| Compound | Symmetry | Theory | Remark | Percentage of magnetic-ion-derived states at the poorer edge of the DMFT gap E$_{g}$, reported as 0 if E$_{g}$ is zero or set by a wide band [%] | Electronic heat capacity coefficient by DMFT [mJ/(mol K²)] |
|---|---|---|---|---|---|
| DyV$_{2}$Ga$_{4}$ | I4/mmm, #139 | PBEsol+DMFT at 600 K with a fixed double counting | 4f levels left out | 0.00 | 13.65 |